r2SCAN predicts that YScZr2Sb2 (yttrium scandium zirconium antimonide) (I4mm) has a permittivity at 633 nm (ε1) of 1.8 and a permittivity at 633 nm (ε2) of 14.
r2SCAN predicts that ZrFe4B2 (P42/mnm) has a permittivity at 633 nm (ε1) of -2.8 and a permittivity at 633 nm (ε2) of 22.
r2SCAN predicts that intermetallic Ca2Zn3Ga4Al (P-4m2) has a permittivity at 633 nm (ε1) of 2.4 and a permittivity at 633 nm (ε2) of 27.
r2SCAN gives CaSc4S6 (calcium scandium sulfide) (Cmcm) a permittivity at 633 nm (ε1) of 3.1 and a permittivity at 633 nm (ε2) of 1.1.
r2SCAN predicts that BaPt2Si4 (barium platinum silicide) (I4/mmm) has a permittivity at 633 nm (ε1) of -8.0 and a permittivity at 633 nm (ε2) of 17.
r2SCAN gives intermetallic Y2Ni3AuSn4 (P-4m2) a permittivity at 633 nm (ε1) of 1.5 and a permittivity at 633 nm (ε2) of 14.
r2SCAN gives intermetallic Mg6InBi (P4/mmm) a permittivity at 633 nm (ε1) of -18 and a permittivity at 633 nm (ε2) of 33.
r2SCAN gives intermetallic Sr3Zn9Ga2 (Immm) a permittivity at 633 nm (ε1) of -11 and a permittivity at 633 nm (ε2) of 23.
r2SCAN gives TiRh (P4/mmm) a permittivity at 633 nm (ε1) of -0.77 and a permittivity at 633 nm (ε2) of 21.
r2SCAN gives Ti9ZnIn2 (P4/mmm) a permittivity at 633 nm (ε1) of -4.5 and a permittivity at 633 nm (ε2) of 24.
r2SCAN gives intermetallic CaTa2Ir2 (I4/mmm) a permittivity at 633 nm (ε1) of 4.0 and a permittivity at 633 nm (ε2) of 13.
r2SCAN predicts that Ta4Ir5 (I4/mmm) has a permittivity at 633 nm (ε1) of 20 and a permittivity at 633 nm (ε2) of 27.
r2SCAN predicts that intermetallic Ti2MnIr (P4/mmm) has a permittivity at 633 nm (ε1) of 16 and a permittivity at 633 nm (ε2) of 35.
r2SCAN gives La2Pd4ZnAs3 (P-4m2) a permittivity at 633 nm (ε1) of 0.69 and a permittivity at 633 nm (ε2) of 14.
r2SCAN+rVV10 gives Ba3Tl4Sb4 (barium thallium antimonide) (Immm) a permittivity at 633 nm (ε1) of 8.0 and a permittivity at 633 nm (ε2) of 23.
r2SCAN+rVV10 gives Pr4CuBr5 (praseodymium copper bromide) (C2/m) a permittivity at 633 nm (ε1) of 3.7 and a permittivity at 633 nm (ε2) of 3.2.